Formula	Symmetry	System	Theory	Result
As₂Se₃	P1̄	As self-interstitial	DD-RSH-CAM	(+1/0) defect level above the top of the valence band 1.14 eV; donor ionization energy (+1/0) 1.01 eV; acceptor ionization energy (0/−1) 1.25 eV; (0/−1) defect level below the bottom of the conduction band 0.89 eV
Au₈GaSi₂	C2/m	-	r2SCAN meta-GGA	interband imaginary permittivity ε″ at 3 eV 9.5; interband imaginary permittivity ε″ at 5 eV 5.4